Calculated properties

Crystal & Symmetry & Method & Conventional cell volume (Z = 1) [Å³] \\
\hline
LaAuSi & P$\bar{6}$m2, #187 & DFT-r2SCAN & 70.23 \\